Computed values

Calculations on monoclinic Y2Te4O11 [C2/c] with HSE06 yield a magnetic moment per formula unit of 0.00 μB.

Calculations on tetragonal MnFe2Pt9 [P4/mmm] with r²SCAN yield a magnetic moment per formula unit of 14.34 μB.

With r2SCAN+rVV10, we obtain for rhombohedral SmSI [R-3m] (remark: 4f moments left out) a magnetic moment per formula unit of 0.00 μB.

Calculations on rhombohedral LaIr3 [R-3m] with HSE06+D3 yield a magnetic moment per formula unit of 0.00 μB.

Calculations on cubic TiRhCoGa [F-43m] with revTPSS (remark: not the ground state) yield a magnetic moment per formula unit of 1.00 μB.

Calculations on orthorhombic Sr2OsC2 [Pnma] with PBEsol yield a magnetic moment per formula unit of 0.00 μB.

With OFR2, we obtain for rhombohedral Fe5Co2 [R-3m] a magnetic moment per formula unit of 16.37 μB.

With HISS, we obtain for NpO2 [Fm-3m] a magnetic moment per formula unit of 3.0 μB.

Calculations on orthorhombic MnZnO2 [Pmc21] with PBE+U (remark: other calculations of this phase find no net moment) yield a magnetic moment per formula unit of 5.0 μB.

With r²SCAN, we obtain for HgGaAsS [R3m] a magnetic moment per formula unit of 0.00 μB.

With r²SCAN, we obtain for orthorhombic NaFeTi2O6 [Amm2] a magnetic moment per formula unit of 0.00 μB.

Calculations on orthorhombic InGa2BO6 [Pnma] with r²SCAN yield a magnetic moment per formula unit of 0.00 μB.

With r²SCAN, we obtain for tetragonal Sm3Ni4Si4I [I-4m2] (remark: 4f moments left out) a magnetic moment per formula unit of 0.00 μB.

With PBE, we obtain for monoclinic Ca2La2S5 [C2/m] a magnetic moment per formula unit of 0.00 μB.

With HSE06, we obtain for D8₈ Mn5Si3 a magnetic moment per formula unit of 16.60 μB.

Calculations on orthorhombic LaCo2Al3 [Cmcm] with r²SCAN yield a magnetic moment per formula unit of 0.00 μB.